Ba2GeP2 (P2_1/c)
functional: r²SCAN+rVV10
unit cell volume (Z = 4): 588.6 Å³

CdMn2SnO6 (R3)
functional: PBEsol
unit cell volume (hexagonal axes, 30 atoms): 336.0 Å³
volume per atom: 11.20 Å³

CoSnSi (cobalt tin silicide) (P2_1/m)
functional: SevenNet-0 (machine-learned potential)
unit cell volume: 96.18 Å³
number of atoms in the cell: 6

HfRu3Nb2N6 (hafnium ruthenium niobium nitride) (P3m1)
functional: PBEsol
unit cell volume (Z = 1): 123.1 Å³

Y-Zr-Ga compound Y2Zr3Ga4 (P2_1/c)
functional: r2SCAN
unit cell volume: 391.3 Å³
number of atoms in the cell: 18

Ti-Ta-Ni compound TiTaNi (Fmmm)
functional: r2SCAN
unit cell volume (Z = 8): 360.7 Å³
volume per atom: 15.03 Å³

NiAs-type magnesium telluride
functional: HSE06
unit cell volume: 104.4 Å³
number of atoms in the cell: 4
volume per atom: 26.11 Å³

ordered Na2.5Li0.5BiO4 (Cmmm)
functional: PBEsol
remark: doubtful: it relaxed to a cell whose proportions differ from the given one's by over 8%
unit cell volume: 412.4 Å³
number of atoms in the cell: 32

Ca2Pb3O8 (calcium lead oxide) (C2/m)
functional: PBEsol
unit cell volume: 394.8 Å³
number of formula units Z: 2

cesium bismuth telluride (C2/m)
functional: B3LYP
remark: it relaxed far from the starting structure
unit cell volume (88 atoms): 3692 Å³
volume per atom: 41.96 Å³

Ga2Ti2O7 (C2/m)
functional: r2SCAN
unit cell volume: 264.9 Å³
number of atoms in the cell: 22
volume per atom: 12.04 Å³

FeGeOSe (Pca2_1)
functional: rVV10
remark: not the ground state
unit cell volume (16 atoms): 295.6 Å³
volume per atom: 18.48 Å³

ordered Mg0.75Zn0.25WO4 (C2)
functional: r2SCAN
unit cell volume (48 atoms): 526.4 Å³

Hg3Zn3Se2Te4 (Pmm2)
functional: Stillinger-Weber (force field)
unit cell volume: 346.2 Å³
number of atoms in the cell: 12
volume per atom: 28.85 Å³

cubic antiperovskite Ca3NBi
functional: r²SCAN+rVV10
unit cell volume (5 atoms): 116.1 Å³
volume per atom: 23.22 Å³

VGaP (P-62m)
functional: PBEsol
unit cell volume: 121.6 Å³
number of formula units Z: 3

PbMgSnTe3 (lead magnesium tin telluride) (Imm2)
functional: r2SCAN
unit cell volume (12 atoms): 376.9 Å³
volume per atom: 31.41 Å³

Na3NO4 (R3c)
functional: r2SCAN
unit cell volume (hexagonal axes): 534.7 Å³
number of formula units Z: 6
volume per atom: 11.14 Å³

TaMo2S6 (tantalum molybdenum sulfide) (P3m1)
functional: r2SCAN
unit cell volume: 174.6 Å³
number of atoms in the cell: 9

Sc3IrGa2Al3 (P-62m)
functional: r2SCAN
unit cell volume (9 atoms): 158.0 Å³

HgZn3STe3 (R3m)
functional: PBEsol
unit cell volume (hexagonal axes, 24 atoms): 653.8 Å³

BaAg2SnS4 (barium silver tin sulfide) (I222)
functional: r²SCAN+rVV10
unit cell volume: 395.8 Å³
number of atoms in the cell: 16
volume per atom: 24.74 Å³

Y2ZnGeO6 (Fddd)
functional: r2SCAN
unit cell volume (Z = 32): 3955 Å³
volume per atom: 12.36 Å³

ScNi4P3 (scandium nickel phosphide) (P4/mmm)
functional: r2SCAN
unit cell volume (Z = 1): 99.60 Å³

C12H10O16Tb2 (P-1)
functional: r²SCAN+rVV10
unit cell volume: 394.4 Å³
number of formula units Z: 1
volume per atom: 9.860 Å³

nickel (Im-3m)
functional: SCAN
unit cell volume (2 atoms): 20.88 Å³

Al-Ni-Ag compound Al4Ni3Ag (P-4m2)
functional: EAM (force field)
unit cell volume: 119.0 Å³
number of atoms in the cell: 8

SnGe3 (tin germanide) (P3m1)
functional: PBE
unit cell volume: 217.0 Å³
number of formula units Z: 2

tantalum digermanide (P6_222)
functional: PBEsol
unit cell volume: 142.3 Å³
number of formula units Z: 3

KTa3S6 (potassium tantalum sulfide) (R32)
functional: r²SCAN+rVV10
unit cell volume (hexagonal axes, Z = 3): 704.1 Å³
volume per atom: 23.47 Å³

B2 RhAl (Pm-3m)
functional: PET-MAD-S 1.6 (machine-learned potential)
unit cell volume: 26.48 Å³
number of formula units Z: 1

face-centered cubic iridium
functional: rSCAN
unit cell volume: 56.78 Å³
number of atoms in the cell: 4